r2SCAN+rVV10 and r2SCAN predicts that MgCdSe2 (Cm) has an α$_e$ of 0.601, an e⁻ polaron binding energy of 19 meV, an electron polaron mass of 0.18 m0, a hole polaron coupling constant (Froehlich alpha) of 1.48 and a polaronic binding energy of a hole of 47 meV.
r2SCAN+rVV10 and r2SCAN predicts that Pb$_2$O$_3$ (dilead trioxide) (Cmcm) has an α$_e$ of 1.53, an e⁻ polaron binding energy of 68 meV, an electron polaron mass of 0.67 m0, a hole polaron coupling constant (Froehlich alpha) of 2.58, a polaronic binding energy of a hole of 117 meV and a hole-polaron mass m$_{pol}$ of 2.4 m0.
r2SCAN+rVV10 and r2SCAN predicts that AuAl5Te8 (P-42m) has an α$_e$ of 0.415, an e⁻ polaron binding energy of 12 meV, an electron polaron mass of 0.39 m0, a hole polaron coupling constant (Froehlich alpha) of 0.710, a polaronic binding energy of a hole of 19 meV and a hole-polaron mass m$_{pol}$ of 0.94 m0.
DFT (r2SCAN) gives Ca$_6$ZrO$_8$ (Fm$\bar{3}$m) an α$_e$ of 2.64, an e⁻ polaron binding energy of 195 meV, an electron polaron mass of 1.4 m0, a hole polaron coupling constant (Froehlich alpha) of 5.84 and a mean energy of the longitudinal polar phonons of 71 meV.
DFT (r2SCAN) predicts that Mg$_2$InTaN$_4$ (I$\bar{4}$2m) has an α$_e$ of 1.15, an e⁻ polaron binding energy of 91 meV and a mean energy of the longitudinal polar phonons of 78 meV.
r2SCAN+rVV10 and r2SCAN gives In3AsSe6 (P-1) an α$_e$ of 0.763, an e⁻ polaron binding energy of 16 meV, an electron polaron mass of 0.33 m0, a hole polaron coupling constant (Froehlich alpha) of 1.24, a polaronic binding energy of a hole of 27 meV and a hole-polaron mass m$_{pol}$ of 0.85 m0.
r2SCAN+rVV10 and r2SCAN predicts that V$_2$O$_5$ (vanadia) (Pnma) has an α$_e$ of 4.07, an e⁻ polaron binding energy of 302 meV, a hole polaron coupling constant (Froehlich alpha) of 3.78, a polaronic binding energy of a hole of 295 meV and a mean energy of the longitudinal polar phonons of 76 meV.
DFT (r2SCAN) predicts that LiMgAlF$_6$ (P321) has an α$_e$ of 3.47, an e⁻ polaron binding energy of 269 meV, an electron polaron mass of 1.2 m0 and a mean energy of the longitudinal polar phonons of 74 meV.
DFT (r2SCAN) predicts that RbYO$_2$ (R$\bar{3}$m) has an α$_e$ of 2.63, an e⁻ polaron binding energy of 162 meV, an electron polaron mass of 1.1 m0 and a mean energy of the longitudinal polar phonons of 60 meV.
DFT (r2SCAN) gives wurtzite beryllium monosulfide (P6$_3$mc) an α$_e$ of 0.498, an e⁻ polaron binding energy of 42 meV, an electron polaron mass of 0.46 m0, a hole polaron coupling constant (Froehlich alpha) of 0.705, a polaronic binding energy of a hole of 59 meV and a hole-polaron mass m$_{pol}$ of 1.1 m0.
DFT (r2SCAN) gives Na$_2$Zn(SeO$_4$)$_2$·2H$_2$O (P$\bar{1}$) an α$_e$ of 3.04, an e⁻ polaron binding energy of 159 meV, an electron polaron mass of 0.95 m0, a hole polaron coupling constant (Froehlich alpha) of 7.47 and a mean energy of the longitudinal polar phonons of 50 meV.
DFT (r2SCAN) gives half-Heusler ZrIrSb an α$_e$ of 0.307, an e⁻ polaron binding energy of 8.2 meV, an electron polaron mass of 0.44 m0, a hole polaron coupling constant (Froehlich alpha) of 0.379, a polaronic binding energy of a hole of 10 meV and a hole-polaron mass m$_{pol}$ of 0.65 m0.
DFT (r2SCAN) gives ordered Cd$_{0.125}$Zn$_{0.875}$Se (F$\bar{4}$3m) an α$_e$ of 0.385, an e⁻ polaron binding energy of 11 meV, an electron polaron mass of 0.13 m0, a hole polaron coupling constant (Froehlich alpha) of 0.924, a polaronic binding energy of a hole of 28 meV and a hole-polaron mass m$_{pol}$ of 0.92 m0.
r2SCAN+rVV10 and r2SCAN predicts that BiI3 (P-31m) has an α$_e$ of 1.58, an e⁻ polaron binding energy of 25 meV, an electron polaron mass of 0.54 m0 and a mean energy of the longitudinal polar phonons of 16 meV.
DFT (r2SCAN) predicts that Sr2LuNbO6 (P21/c) has an α$_e$ of 2.76, an e⁻ polaron binding energy of 202 meV and a mean energy of the longitudinal polar phonons of 71 meV.
DFT (r2SCAN) gives Ho2S3 (P21/m) an α$_e$ of 1.58, an e⁻ polaron binding energy of 58 meV, an electron polaron mass of 0.80 m0, a hole polaron coupling constant (Froehlich alpha) of 1.92, a polaronic binding energy of a hole of 71 meV and a hole-polaron mass m$_{pol}$ of 1.3 m0.
r2SCAN+rVV10 and r2SCAN predicts that K$_2$CuVSe$_4$ (Fddd) has an α$_e$ of 2.43, an e⁻ polaron binding energy of 45 meV, an electron polaron mass of 3.1 m0, a hole polaron coupling constant (Froehlich alpha) of 2.33, a polaronic binding energy of a hole of 43 meV and a hole-polaron mass m$_{pol}$ of 2.5 m0.
r2SCAN+rVV10 and r2SCAN predicts that ordered Mg$_{0.5}$Zn$_{0.5}$Se (Pmn2$_1$) has an α$_e$ of 0.540, an e⁻ polaron binding energy of 19 meV, an electron polaron mass of 0.19 m0, a hole polaron coupling constant (Froehlich alpha) of 1.25, a polaronic binding energy of a hole of 46 meV and a mean energy of the longitudinal polar phonons of 36 meV.
DFT (r2SCAN) predicts that CaMg$_3$O$_4$ (Pmmm) has an α$_e$ of 2.08, an e⁻ polaron binding energy of 156 meV, an electron polaron mass of 0.54 m0, a hole polaron coupling constant (Froehlich alpha) of 4.57, a polaronic binding energy of a hole of 354 meV and a hole-polaron mass m$_{pol}$ of 7.8 m0.
DFT (r2SCAN) gives Ba$_2$AgSbO$_6$ (I4/m) an α$_e$ of 2.31, an e⁻ polaron binding energy of 115 meV, an electron polaron mass of 3.7 m0 and a mean energy of the longitudinal polar phonons of 48 meV.
DFT (r2SCAN) predicts that KIn$_3$Cr$_2$O$_8$(OH)$_6$ (R$\bar{3}$m) has an α$_e$ of 9.99, a hole polaron coupling constant (Froehlich alpha) of 4.11, a polaronic binding energy of a hole of 201 meV and a mean energy of the longitudinal polar phonons of 44 meV.
r2SCAN+rVV10 and r2SCAN predicts that tetragonal AgInGeS4 (I-4) has an α$_e$ of 0.729, an e⁻ polaron binding energy of 20 meV, an electron polaron mass of 0.29 m0, a hole polaron coupling constant (Froehlich alpha) of 1.79, a polaronic binding energy of a hole of 50 meV and a mean energy of the longitudinal polar phonons of 28 meV.
DFT (r2SCAN) predicts that Sr$_4$OF$_6$ (P4$_2$/nmc) has an α$_e$ of 3.64, an e⁻ polaron binding energy of 186 meV, an electron polaron mass of 1.3 m0 and a mean energy of the longitudinal polar phonons of 48 meV.
DFT (r2SCAN) predicts that YHSe (P$\bar{6}$m2) has an α$_e$ of 0.527, an e⁻ polaron binding energy of 27 meV, an electron polaron mass of 0.30 m0, a hole polaron coupling constant (Froehlich alpha) of 0.524, a polaronic binding energy of a hole of 26 meV and a hole-polaron mass m$_{pol}$ of 0.27 m0.
DFT (r2SCAN) predicts that BaS$_4$O$_{13}$ (C2/c) has an α$_e$ of 4.49, an e⁻ polaron binding energy of 207 meV, an electron polaron mass of 2.6 m0, a hole polaron coupling constant (Froehlich alpha) of 22.1 and a mean energy of the longitudinal polar phonons of 44 meV.
r2SCAN+rVV10 and r2SCAN predicts that BaTaNbS$_6$ (P3) has an α$_e$ of 2.09, an e⁻ polaron binding energy of 52 meV, an electron polaron mass of 2.1 m0, a hole polaron coupling constant (Froehlich alpha) of 1.87, a polaronic binding energy of a hole of 46 meV and a hole-polaron mass m$_{pol}$ of 1.7 m0.
DFT (r2SCAN) predicts that RbH$_3$P$_2$O$_6$ (P$\bar{1}$) has an α$_e$ of 8.21 and a mean energy of the longitudinal polar phonons of 64 meV.
DFT (r2SCAN) gives ordered Mg$_{0.5}$Zn$_{0.5}$O (Pmc2$_1$) an α$_e$ of 1.13, an e⁻ polaron binding energy of 88 meV, an electron polaron mass of 0.37 m0, a hole polaron coupling constant (Froehlich alpha) of 3.97, a polaronic binding energy of a hole of 325 meV and a hole-polaron mass m$_{pol}$ of 12 m0.
r2SCAN+rVV10 and r2SCAN predicts that ordered Cd$_{0.25}$Zn$_{0.75}$Se (P$\bar{4}$m2) has an α$_e$ of 0.375, an e⁻ polaron binding energy of 11 meV, an electron polaron mass of 0.12 m0, a hole polaron coupling constant (Froehlich alpha) of 0.802, a polaronic binding energy of a hole of 23 meV and a hole-polaron mass m$_{pol}$ of 0.62 m0.
DFT (r2SCAN) gives NASICON-type NaHf$_2$(AsO$_4$)$_3$ an α$_e$ of 2.61, an e⁻ polaron binding energy of 174 meV, an electron polaron mass of 0.94 m0, a hole polaron coupling constant (Froehlich alpha) of 5.56 and a mean energy of the longitudinal polar phonons of 64 meV.
DFT (r2SCAN) predicts that ZnGe(SO$_4$)$_3$ (R3c) has an α$_e$ of 2.41, an e⁻ polaron binding energy of 164 meV, an electron polaron mass of 0.76 m0 and a mean energy of the longitudinal polar phonons of 66 meV.
DFT (r2SCAN) predicts that Sr$_3$(BO$_3$)As (P6$_3$/mmc) has an α$_e$ of 1.41, an e⁻ polaron binding energy of 53 meV, an electron polaron mass of 0.36 m0, a hole polaron coupling constant (Froehlich alpha) of 3.97, a polaronic binding energy of a hole of 156 meV and a mean energy of the longitudinal polar phonons of 37 meV.